Simulation summary

At the PET-OMAD-S+D3(BJ) (machine-learned potential) level, wurtzite cadmium telluride in P6_3mc shows a volume of the unit cell (4 atoms) of 131.9 Å³ and a volume per atom of 32.96 Å³.